DFT results

r2SCAN+SOC predicts that Au3 Ge1 S4 (I-42m, tetragonal) has a unit cell volume of 347.0 Å³ and a number of atoms in the cell of 16.
PET-MAD-S 1.6 (machine-learned potential) predicts that Cu2 Ga1 Zr5 (I4/mmm, tetragonal) (remark: doubtful: it relaxed to a cell whose proportions differ from the given one's by over 8%) has a volume of the unit cell of 299.9 Å³, a number of atoms in the cell of 16 and a volume per atom of 18.74 Å³.
MACE-MPA-0 (machine-learned potential) predicts that Nb1 O4 V1 (Imm2, orthorhombic) has a unit cell volume of 227.7 Å³ and a number of atoms in the cell of 12.
HSE06 hybrid DFT predicts that Lu2C (P-3m1) has a unit cell volume (Z = 1) of 64.26 Å³.
DFT (PBEsol) gives Ta2AlC MAX phase (P63/mmc) a unit cell volume (8 atoms) of 112.9 Å³.
DFT (PBEsol) predicts that Ag1 Al3 Cu2 (P4/mmm, tetragonal) has a volume of the conventional unit cell of 84.55 Å³ and a number of atoms in the cell of 6.
r2SCAN+D3(BJ)-ATM predicts that α-MgCl2 has a cell volume (hexagonal axes) of 200.5 Å³, a number of atoms in the cell of 9 and a volume per atom of 22.28 Å³.
r2SCAN meta-GGA predicts that Zn3GaAl (P63mc) has a unit cell volume (Z = 2) of 153.0 Å³.